Calculated properties

Mg2HgTe3 in Cc was studied in HSE06 + spin-orbit coupling, where its intrinsic σ/τ along the most conductive axis at 900 K equals 6.8e-05 ×10¹⁸ per Ω m s, its second-highest principal conductivity over scattering time at 900 K without doping equals 5.9e-05 ×10¹⁸ per Ω m s and its undoped electrical conductivity normalised by relaxation time τ (third principal axis, 900 K) equals 5.7e-05 ×10¹⁸ per Ω m s. Within r²SCAN + spin-orbit coupling, monoclinic Nb2PdSe2S4 in C2/m (remark: The undoped crystal's own electrons and holes change the coefficient by 10 μV/K or more up to 10²¹ per cm³ at 300 K, up to 10²¹ at 600 K and up to 10²¹ at 900 K, and the second set's often at heavier doping and lower temperature too. Those values, of which some even have their sign reversed, hang on the overlap, and on giving electrons and holes the same relaxation time. r2SCAN can close a real gap) is found to have an intrinsic σ/τ along the most conductive axis at 300 K of 220 ×10¹⁸ per Ω m s, an intrinsic σ/τ along the most conductive axis at 600 K of 220 ×10¹⁸ per Ω m s, an intrinsic σ/τ along the most conductive axis at 900 K of 210 ×10¹⁸ per Ω m s, a second-highest principal conductivity over scattering time at 300 K without doping of 31 ×10¹⁸ per Ω m s, a second-highest principal conductivity over scattering time at 600 K without doping of 30 ×10¹⁸ per Ω m s and a second-highest principal conductivity over scattering time at 900 K without doping of 29 ×10¹⁸ per Ω m s. monoclinic IrSbAs in P2_1/c was studied in HSE06 + spin-orbit coupling, where its intrinsic σ/τ along the most conductive axis at 600 K equals 0.00012 ×10¹⁸ per Ω m s, its intrinsic σ/τ along the most conductive axis at 900 K equals 0.013 ×10¹⁸ per Ω m s, its second-highest principal conductivity over scattering time at 600 K without doping equals 6.9e-05 ×10¹⁸ per Ω m s, its second-highest principal conductivity over scattering time at 900 K without doping equals 0.0080 ×10¹⁸ per Ω m s, its undoped electrical conductivity normalised by relaxation time τ (third principal axis, 600 K) equals 4e-05 ×10¹⁸ per Ω m s and its undoped electrical conductivity normalised by relaxation time τ (third principal axis, 900 K) equals 0.0053 ×10¹⁸ per Ω m s. Within r²SCAN + spin-orbit coupling, Heusler Ru2NbAl (remark: The undoped crystal's own electrons and holes change the coefficient by 10 μV/K or more up to 10²⁰ per cm³ at 300 K, up to 10²⁰ at 600 K and up to 10²⁰ at 900 K, and the second set's often at heavier doping and lower temperature too. Those values hang on the overlap, and on giving electrons and holes the same relaxation time. HSE06 gives these bands a gap of 0.19 eV) is found to have a σ/τ at zero doping and T = 300 K of 16 ×10¹⁸ per Ω m s, a σ/τ at zero doping and T = 600 K of 20 ×10¹⁸ per Ω m s and a σ/τ at zero doping and T = 900 K of 26 ×10¹⁸ per Ω m s. rhombohedral Sc2Se3 in R-3 was studied in r²SCAN + spin-orbit coupling (remark: The undoped crystal's own electrons and holes change the coefficient by 10 μV/K or more up to 10¹⁸ per cm³ at 900 K, and the second set's often at heavier doping and lower temperature too. Those values hang on the gap, and on giving electrons and holes the same relaxation time. r2SCAN usually makes a gap too narrow. HSE06 gives these bands a gap of 1.68 eV), where its σ/τ at zero doping and T = 600 K equals 0.00015 ×10¹⁸ per Ω m s and its σ/τ at zero doping and T = 900 K equals 0.010 ×10¹⁸ per Ω m s. Within HSE06 + spin-orbit coupling, orthorhombic SrCaMgP2 in Cmc2_1 is found to have a ratio of a-axis electrical conductivity to relaxation time at 900 K without doping of 0.00014 ×10¹⁸ per Ω m s, a σb/τ (undoped, 900 K) of 3.8e-05 ×10¹⁸ per Ω m s and a σc/τ (undoped, 900 K) of 8.8e-05 ×10¹⁸ per Ω m s. Within HSE06 + spin-orbit coupling, monoclinic ScSbS3 in P2_1/m is found to have a σ/τ at zero doping and T = 600 K of 1.5e-05 ×10¹⁸ per Ω m s and a σ/τ at zero doping and T = 900 K of 0.0018 ×10¹⁸ per Ω m s. monoclinic Y2SnTe4 in C2/m was studied in HSE06 + spin-orbit coupling, where its intrinsic σ/τ along the most conductive axis at 600 K equals 0.0039 ×10¹⁸ per Ω m s, its intrinsic σ/τ along the most conductive axis at 900 K equals 0.087 ×10¹⁸ per Ω m s, its second-highest principal conductivity over scattering time at 600 K without doping equals 0.0032 ×10¹⁸ per Ω m s, its second-highest principal conductivity over scattering time at 900 K without doping equals 0.078 ×10¹⁸ per Ω m s, its undoped electrical conductivity normalised by relaxation time τ (third principal axis, 600 K) equals 0.0029 ×10¹⁸ per Ω m s and its undoped electrical conductivity normalised by relaxation time τ (third principal axis, 900 K) equals 0.064 ×10¹⁸ per Ω m s. Within HSE06 + spin-orbit coupling, MoO2Br2 in Cc is found to have an intrinsic σ/τ along the most conductive axis at 900 K of 8.3e-05 ×10¹⁸ per Ω m s, a second-highest principal conductivity over scattering time at 900 K without doping of 2.7e-05 ×10¹⁸ per Ω m s and an undoped electrical conductivity normalised by relaxation time τ (third principal axis, 900 K) of 2e-05 ×10¹⁸ per Ω m s. Within HSE06 + spin-orbit coupling, kesterite Cu2ZnGeSe4 is found to have a σ/τ at zero doping and T = 600 K of 0.00021 ×10¹⁸ per Ω m s and a σ/τ at zero doping and T = 900 K of 0.011 ×10¹⁸ per Ω m s. monoclinic Cu2ZnIn2S5 in Cm was studied in HSE06 + spin-orbit coupling, where its intrinsic σ/τ along the most conductive axis at 600 K equals 7.4e-05 ×10¹⁸ per Ω m s, its intrinsic σ/τ along the most conductive axis at 900 K equals 0.0053 ×10¹⁸ per Ω m s, its second-highest principal conductivity over scattering time at 600 K without doping equals 5.7e-05 ×10¹⁸ per Ω m s, its second-highest principal conductivity over scattering time at 900 K without doping equals 0.0042 ×10¹⁸ per Ω m s, its undoped electrical conductivity normalised by relaxation time τ (third principal axis, 600 K) equals 4.5e-05 ×10¹⁸ per Ω m s and its undoped electrical conductivity normalised by relaxation time τ (third principal axis, 900 K) equals 0.0034 ×10¹⁸ per Ω m s. tetragonal Cu4TiTe4 in I-42m was studied in HSE06 + spin-orbit coupling, where its σ/τ at zero doping and T = 900 K equals 0.0011 ×10¹⁸ per Ω m s.